First-principles data

1. C10Cl8 (#14): rVV10 unit cell volume (Z = 2) 639.1 Å³